Computed values

BaPt2Ga2 [P4/nmm]
functional: DFT (r2SCAN)
density of states at the Fermi level with spin-orbit coupling: 0.49 per eV per atom

CsNpI6 [R-3m]
functional: r²SCAN+rVV10
density of states at the Fermi level with spin-orbit coupling: 0.47 per eV per atom

CuTl$_{2}$BrCl$_{3}$ [Immm]
functional: r²SCAN+rVV10
density of states at the Fermi level with spin-orbit coupling: 0.14 per eV per atom

Co$_{2}$Sb$_{3}$Te [Pm]
functional: DFT (r2SCAN)
density of states at the Fermi level with spin-orbit coupling: 0.23 per eV per atom

nickel platinum boride (Ni$_{3}$Pt$_{2}$B$_{2}$) [C2/m]
functional: DFT (r2SCAN)
density of states at the Fermi level with spin-orbit coupling: 0.44 per eV per atom
SOC-corrected cohesive energy: 5.42 eV atom⁻¹

Sc2IrSn [P4/mmm]
functional: DFT (r2SCAN)
density of states at the Fermi level with spin-orbit coupling: 0.57 per eV per atom

intermetallic Hf$_{4}$MnIn$_{3}$ [P4/mmm]
functional: DFT (r2SCAN)
density of states at the Fermi level with spin-orbit coupling: 0.55 per eV per atom

intermetallic ScZr$_{2}$TiBi$_{2}$ [I4mm]
functional: DFT (r2SCAN)
density of states at the Fermi level with spin-orbit coupling: 0.81 per eV per atom

intermetallic Ni$_{5}$RhPt$_{6}$ [Immm]
functional: DFT (r2SCAN)
density of states at the Fermi level with spin-orbit coupling: 0.92 per eV per atom
SOC-corrected cohesive energy: 5.02 eV atom⁻¹

CrAu14In [Amm2]
functional: DFT (r2SCAN)
density of states at the Fermi level with spin-orbit coupling: 0.31 per eV per atom

intermetallic MnPt$_{3}$Zn$_{2}$ [P4/mmm]
functional: DFT (r2SCAN)
density of states at the Fermi level with spin-orbit coupling: 0.24 per eV per atom
SOC-corrected cohesive energy: 4.25 eV atom⁻¹

MgIn4Sn [P-6m2]
functional: DFT (r2SCAN)
density of states at the Fermi level with spin-orbit coupling: 0.45 per eV per atom